Computed values

According to MACE-MPA-0 (machine-learned potential), PtCa2O4 (space group Cmmm) has a lowest optical phonon frequency at Γ (imaginary shown as negative) of 115.4 cm-1. According to r²SCAN+rVV10, Ba5As2PO (space group Cmc21) has a formation energy relative to the convex hull of 78 meV per atom, a cohesive energy of 4.24 eV/atom and a crystallographic density Dx of 5.20 g/cc. According to r²SCAN, SnZrO4 (space group Cmmm) has an atomic volume of 13 Å^3/atom. According to r²SCAN, Sc6Ir5Ga (space group Immm) has a 3d orbital population per Sc atom (occupied states) of 1.9, an occupied Sc 3d band center relative to the Fermi level of -2.79 eV, a 5d orbital population per Ir atom (occupied states) of 8.1, an occupied Ir 5d band center relative to the Fermi level of -3.03 eV, a 4s orbital population per Ga atom (occupied states) of 1.3 and an occupied Ga 4s band center relative to the Fermi level of -7.00 eV.